Computed values

Ba3Y2WO9 [P-3m1]; DFT-r2SCAN; Pugh's ratio B/G: 1.80; compressional wave velocity: 5.93 km/s; shear wave velocity: 3.35 km/s; average speed of sound: 3.72 km/s; Debye temperature TD: 444 K; minimum lattice thermal conductivity κ_min: 1.1 W/mK